First-principles data

Sc2RhGa2 in P4/mbm / r²SCAN / optical reflectivity R at 450 nm: 47 % / optical reflectivity R at 550 nm: 50 % / optical reflectivity R at 633 nm: 51 % / optical reflectivity R at 650 nm: 52 %
LuNiB4 in Pbam / r²SCAN / optical reflectivity R at 450 nm: 38 % / optical reflectivity R at 550 nm: 38 % / optical reflectivity R at 633 nm: 42 % / optical reflectivity R at 650 nm: 42 %